Formula  Symmetry  System  Functional  Remark  Result
monoclinic Ag2Ga2Te3Se  #5  valence-band holes  r²SCAN+SOC  The undoped crystal's own electrons and holes change the coefficient by 10 μV/K or more up to 10¹⁸ per cm³ at 900 K, and the second set's often at heavier doping and lower temperature too. Those values hang on the gap, and on giving electrons and holes the same relaxation time. r2SCAN usually makes a gap too narrow. HSE06 gives these bands a gap of 1.11 eV  maximum power factor per unit relaxation time (PF/τ) at room temperature 5.6 ×10¹⁰ W/(m K² s); maximum power factor per unit relaxation time (PF/τ) at 600 K 19 ×10¹⁰ W/(m K² s); maximum power factor per unit relaxation time (PF/τ) at 900 K 32 ×10¹⁰ W/(m K² s)
orthorhombic CaAg2GeS4  #23  -  r²SCAN+D3(BJ)  -  reciprocal of the direction-averaged inverse hole effective mass 0.397 m_e
rhombohedral SrIn2SnO6  #148  +1% biaxial strain in the (0001) plane, other dimensions held  r2SCAN  -  strain-induced change in total energy 2.772 meV atom⁻¹; mean biaxial stress (tension positive) 3.164 GPa
monoclinic TiV3O9  #9  -  r²SCAN+U  -  mean Ti on-site force constant 258 N/m; mean V on-site force constant 678 N/m; mean O on-site force constant 223 N/m
monoclinic BaSc4Si5O17  #11  -  r²SCAN shifted to the HSE06 gap  -  refractive index in the long-wavelength limit 1.75; high-frequency dielectric constant 3.05; refractive index at 589 nm 1.77; birefringence in the long-wavelength limit 0.030; birefringence Δn at 589 nm 0.032; Vd 58
tantalum(V) nitride (110) on barium iodide (100)  -  -  r²SCAN+rVV10 with HSE06 band edges  -  band offset VBM(Ta3N5) − VBM(BaI2) 0.79 eV; band offset CBM(Ta3N5) − CBM(BaI2) -0.87 eV
tetragonal LaAu5Zn  #119  -  r2SCAN  elastically unstable  elastic stiffness C11 121 GPa; elastic stiffness C12 137 GPa; elastic stiffness C13 85.2 GPa; elastic stiffness C33 197 GPa; elastic stiffness C44 20.1 GPa; elastic stiffness C66 19.7 GPa
hexagonal SrSnSi3O9  #188  -  r2SCAN  -  basal-plane hole effective mass 6.9 m_e; hole eff. mass (c direction) 1.8 m_e